Calculated properties

| Crystal | Space group | Method | Unit-cell volume (12 atoms) [Å³] |
|---|---|---|---|
| cubic TiO2 | Fm-3m | MACE-MPA-0+D3(BJ) (machine-learned potential) | 110.5 |